formula; symmetry; functional; remark; result
ErIn(BO3)2; R-3; r²SCAN; 4f moments left out; total spin moment 0.00 μB per formula unit
Li2BaFeAlAs2P; Pmmn; r²SCAN; -; net magnetic moment per formula unit 0.00 μB
RbAuTe; Pmma; r2SCANh; -; magnetic moment 0.00 μB per formula unit
BaIrSi3; I4mm; r²SCAN; -; net moment 0.00 μB/formula unit
chalcopyrite ZnGeAs2; -; r²SCAN; -; total magnetic moment 0.00 μB per formula unit
Sr2CrGe2O8; P4bm; r²SCAN; another spin order may be lower; net magnetic moment per formula unit 2.00 μB
Zr2NbTe7; I4/mmm; r2SCAN+rVV10; -; total spin moment 0.00 μB/formula unit
Rb3CrH6; I4/mmm; PBEsol; another spin order may be lower; net moment 3.0 μB/formula unit
ZrTi5Te2; P-4m2; PBE; -; total spin moment 0.00 μB/formula unit
LuCuO3; Pnma; HSE06; -; total spin moment per formula unit 0.00 μB
Sr2ScVO6; P2_1/c; r²SCAN; -; net moment 0.00 μB/formula unit
CaMnBi2; P4/nmm; LDA; -; total magnetic moment 0.00 μB/formula unit
Au2InGaO4; P-3m1; r²SCAN; -; net moment 0.00 μB/formula unit
Eu3Hg2; P4/mbm; r²SCAN; -; magnetic moment per formula unit 23.0 μB
PtSO4; Pccm; r²SCAN; -; net moment 0.00 μB per formula unit
YHo2Cs3Se6; C2/m; PBEsol+SOC; not the ground state; net moment 7.73 μB per formula unit
Hf3FeGa3; C2/m; r²SCAN; -; magnetic moment per formula unit 0.00 μB
TiV2B6; R-3m; PBE; -; total spin moment per formula unit 0.00 μB
Zr(TeO3)2; P2_1/c; PBE; -; total spin moment 0.00 μB per formula unit
SbAsP2; P212121; r2SCAN+rVV10; -; net moment per formula unit 0.00 μB
HfTa2C2; R-3m; r²SCAN; -; net moment 0.00 μB/formula unit
ThAsPo2; Cmcm; r2SCAN+rVV10; -; total magnetic moment per formula unit 0.00 μB
La7Ta8SbO8N16; P1; HSE06; -; magnetic moment 0.00 μB per formula unit
InTaN; P3m1; r²SCAN; -; magnetic moment 0.00 μB per formula unit